According to SevenNet-0 (machine-learned potential), TiNiSi [P-62m] has a cell volume (Z = 3) of 118.3 Å³. At the DFT (r2SCAN) level, Pd₂Pt₄Ge₃ [Amm2, no. 38] shows a cell volume V of 277.2 Å³ and a number of formula units Z of 2.